Simulation summary

When NbSnSSe3 (P3m1, trigonal) is calculated with r2SCAN+D3(BJ), the conventional cell volume is 140.2 Å³ and the number of atoms in the cell is 6.
We ran DFT (r2SCAN) on Mg4Pt2GaSn (P-6m2, hexagonal) and found that its unit cell volume is 149.0 Å³ and its number of formula units Z is 1.
When Nb4Au3 (P6/mmm, hexagonal) is calculated with hybrid DFT (HSE06), the cell volume V is 124.1 Å³ and the number of formula units Z is 1.
We ran DFT (r2SCAN) on RuBe2 (P6_3/mmc, hexagonal) and found that its conventional cell volume (Z = 4) is 113.5 Å³.